{"formula": "Ti3NiPd2Ge3", "sg": "Amm2", "xc": "HSEsol", "unit cell volume [Å³]": 259.9, "number of formula units Z": 2}
{"formula": "RbCdP", "sg": "P63/mmc", "xc": "PBEsol", "unit cell volume [Å³]": 175.5, "number of atoms in the cell": 6, "volume per atom [Å³]": 29.24}